{"formula": "rutile GeO2", "sg": "P42/mnm", "case": "N_O center", "xc": "r²SCAN with HSE06 band edges", "300 K emission peak width (FWHM) for capture of a VBM hole by the -1 charge state [eV]": 0.67}
{"formula": "ordered MgGe0.5Si0.5N2", "sg": "Pmn21", "case": "v_N center, site 2a at 0 0.64 0.65", "xc": "r²SCAN with HSE06 band edges", "remark": "further charges may be stable", "300 K emission peak width (FWHM) for capture of a VBM hole by the 0 charge state [eV]": 0.57}
{"formula": "pyrochlore Y2Ge2O7", "case": "Ge_Y center", "xc": "r²SCAN with HSE06 band edges", "300 K emission peak width (FWHM) for capture of a VBM hole by the -1 charge state [eV]": 0.74}
{"formula": "Ga3Sr3SbSi2O14", "sg": "P321", "case": "v_Sr center", "xc": "r²SCAN with HSE06 band edges", "FWHM at 300 K of the luminescence from electron capture by a centre of charge -1 [eV]": 0.75}
{"formula": "Y6SeO12", "sg": "R-3", "case": "C_O center, site 18f at 0.03 0.23 0.4", "xc": "r²SCAN with HSE06 band edges", "remark": "further charges may be stable", "300 K emission peak width (FWHM) for capture of a VBM hole by the +3 charge state [eV]": 0.68}
{"formula": "ordered Sr0.5Ca0.5Se", "sg": "P4/nmm", "case": "Li_Ca center", "xc": "r²SCAN+rVV10 with HSE06 band edges", "remark": "further charges may be stable", "FWHM at 300 K of the luminescence from electron capture by a centre of charge 0 [eV]": 0.39}
{"formula": "pyrite PtP2", "case": "H_i center", "xc": "r²SCAN with HSE06 band edges", "FWHM at 300 K of the luminescence from electron capture by a centre of charge 0 [eV]": 0.40}
{"formula": "WBaO4-II", "case": "F_O center, site 4e at 0.14 0.75 0.71", "xc": "r²SCAN with HSE06 band edges", "remark": "further charges may be stable", "300 K emission peak width (FWHM) for capture of a VBM hole by the 0 charge state [eV]": 0.67}
{"formula": "pyrochlore Pt2Bi2O7", "case": "C_O center, site 48f at 0.42 0.12 0.12", "xc": "r²SCAN with HSE06 band edges", "remark": "further charges may be stable", "300 K emission peak width (FWHM) for capture of a VBM hole by the -1 charge state [eV]": 0.29}
{"formula": "MoMgSr2O6", "sg": "I4/m", "case": "Mn_Mg center", "xc": "r²SCAN with HSE06 band edges", "FWHM at 300 K of the luminescence from electron capture by a centre of charge +3 [eV]": 0.44}
{"formula": "β-MoMgO4", "case": "N_O center, site 4i at 0.14 0 0.04", "xc": "r²SCAN with HSE06 band edges", "FWHM at 300 K of the luminescence from electron capture by a centre of charge 0 [eV]": 0.68}
{"formula": "NbCoO4", "sg": "C2/m", "case": "N_O center, site 4i at 0.26 0 0.64", "xc": "r²SCAN with HSE06 band edges", "300 K emission peak width (FWHM) for capture of a VBM hole by the -1 charge state [eV]": 0.42}
{"formula": "Hf2ON2", "sg": "P1", "case": "C_N center, site 1a at 0.98 0.2 0.92", "xc": "r²SCAN with HSE06 band edges", "FWHM at 300 K of the luminescence from electron capture by a centre of charge 0 [eV]": 0.52}
{"formula": "BiI3", "sg": "P-31m", "case": "interstitial Cu", "xc": "r²SCAN+rVV10 with HSE06 band edges", "FWHM at 300 K of the luminescence from electron capture by a centre of charge +2 [eV]": 0.33}
{"formula": "Zn2MgSe3", "sg": "Cc", "case": "v_Zn center, site 4a at 0.0 0.25 0.5", "xc": "r²SCAN with HSE06 band edges", "FWHM at 300 K of the luminescence from electron capture by a centre of charge -1 [eV]": 0.36}
{"formula": "AgCsCl2", "sg": "Cmcm", "case": "v_Ag center", "xc": "r²SCAN+rVV10 with HSE06 band edges", "remark": "further charges may be stable", "FWHM at 300 K of the luminescence from electron capture by a centre of charge 0 [eV]": 0.48}
{"formula": "CdYCsSe3", "sg": "Cmcm", "case": "v_Y center", "xc": "r²SCAN+rVV10 with HSE06 band edges", "remark": "further charges may be stable", "FWHM at 300 K of the luminescence from electron capture by a centre of charge -2 [eV]": 0.46}
{"formula": "Mg3TeSe2", "sg": "Cc", "case": "V on Mg's site, site 4a at 0.03 0.41 0.02", "xc": "r²SCAN+rVV10 with HSE06 band edges", "FWHM at 300 K of the luminescence from electron capture by a centre of charge +1 [eV]": 0.35}
{"formula": "beta-Li3PO4", "sg": "Pmn21", "case": "v_O center, site 2a at 0 0.82 0.83", "xc": "r²SCAN with HSE06 band edges", "remark": "further charges may be stable", "FWHM at 300 K of the luminescence from electron capture by a centre of charge +1 [eV]": 0.93}
{"formula": "CoYO3", "sg": "Pnma", "case": "substitutional vanadium impurity at the Co site", "xc": "r²SCAN with HSE06 band edges", "300 K emission peak width (FWHM) for capture of a VBM hole by the 0 charge state [eV]": 0.55}
{"formula": "Ga2TeS4", "sg": "I4/m", "case": "F_S center", "xc": "r²SCAN+rVV10 with HSE06 band edges", "remark": "further charges may be stable", "300 K emission peak width (FWHM) for capture of a VBM hole by the 0 charge state [eV]": 0.54}
{"formula": "BaTeS3", "sg": "Pnma", "case": "Te vacancy", "xc": "r²SCAN+rVV10 with HSE06 band edges", "300 K emission peak width (FWHM) for capture of a VBM hole by the -4 charge state [eV]": 0.33}
{"formula": "CuDy3GeSe7", "sg": "P63", "case": "Ni_Cu center", "xc": "r²SCAN with HSE06 band edges", "FWHM at 300 K of the luminescence from electron capture by a centre of charge +1 [eV]": 0.39}
{"formula": "K2LiAlP2", "sg": "Ibam", "case": "Co on Li's site", "xc": "r²SCAN with HSE06 band edges", "remark": "further charges may be stable", "FWHM at 300 K of the luminescence from electron capture by a centre of charge +1 [eV]": 0.38}